{"formula": "ThCr2Si2-type SrCo2Si2", "xc": "DFT (r2SCAN)", "net magnetisation [μB per formula unit]": 0.00}
{"formula": "CdIrF6", "sg": "R-3", "xc": "DFT (r2SCAN)", "remark": "the magnetic order is undecided", "net magnetisation [μB per formula unit]": 1.00}
{"formula": "YCrSbO6", "sg": "C2", "xc": "r2SCAN+U", "net magnetisation [μB per formula unit]": 2.00}
{"formula": "AlTi7N8", "sg": "Fm-3m", "xc": "DFT (r2SCAN)", "net magnetisation [μB per formula unit]": 0.00}
{"formula": "CoNi5O8", "sg": "F-43m", "xc": "DFT (PBEsol)", "remark": "doubtful; another spin order may be lower", "net magnetisation [μB per formula unit]": 1.00}
{"formula": "PdW7Se16", "sg": "P1", "xc": "r2SCAN+rVV10", "net magnetisation [μB per formula unit]": 0.00}
{"formula": "K3TaO4", "sg": "Pnma", "xc": "DFT (r2SCAN)", "net magnetisation [μB per formula unit]": 0.00}
{"formula": "Mg2WTe2Cl4", "sg": "P3m1", "xc": "r2SCAN+rVV10", "net magnetisation [μB per formula unit]": 0.00}
{"formula": "Fe5Ru4Ge3", "sg": "I4/mmm", "xc": "DFT (r2SCAN)", "net magnetisation [μB per formula unit]": 14.87}
{"formula": "CuAu31S16", "sg": "R-3m", "xc": "B3LYP", "net magnetisation [μB per formula unit]": 0.00}
{"formula": "FeB2", "sg": "P6/mmm", "xc": "DFT (PBEsol)", "net magnetisation [μB per formula unit]": 0.63}
{"formula": "K2MgU2Se6", "sg": "C2/m", "xc": "r2SCAN+rVV10", "net magnetisation [μB per formula unit]": 4.00}
{"formula": "FePtCl6·6H2O", "sg": "P-1", "xc": "r2SCAN+U+rVV10", "net magnetisation [μB per formula unit]": 4.00}
{"formula": "Mg4Mn3RuAl4", "sg": "Immm", "xc": "DFT (r2SCAN)", "remark": "another spin order may be lower", "net magnetisation [μB per formula unit]": 9.29}
{"formula": "LiBaAlF6", "sg": "F-43m", "xc": "DFT (PBE)", "net magnetisation [μB per formula unit]": 0.00}
{"formula": "VW4Cr5", "sg": "P4/mmm", "xc": "DFT (r2SCAN)", "net magnetisation [μB per formula unit]": 1.04}
{"formula": "ScCo3B", "sg": "Pm-3m", "xc": "DFT (PBE)", "net magnetisation [μB per formula unit]": 1.0}
{"formula": "Hf3CoIrCuAl3", "sg": "P-6", "xc": "DFT (r2SCAN)", "net magnetisation [μB per formula unit]": 0.47}
{"formula": "Fe5SiN6", "sg": "C2", "xc": "DFT (r2SCAN)", "remark": "the magnetic order is undecided", "net magnetisation [μB per formula unit]": 4.00}
{"formula": "Na2MoO4", "sg": "I-42d", "xc": "DFT (r2SCAN)", "net magnetisation [μB per formula unit]": 0.00}
{"formula": "Pd2Pt2Cu", "sg": "R-3m", "xc": "DFT (r2SCAN)", "net magnetisation [μB per formula unit]": 0.00}
{"formula": "Ruddlesden-Popper Ca4Mn3O10", "xc": "r2SCAN+U", "net magnetisation [μB per formula unit]": 0.00}
{"formula": "AcCuNb2O7", "sg": "Amm2", "xc": "DFT (r2SCAN)", "net magnetisation [μB per formula unit]": 0.00}
{"formula": "La7NdRh2Ag6", "sg": "Fmm2", "xc": "LDA+U", "remark": "another spin order may be lower", "net magnetisation [μB per formula unit]": 4.14}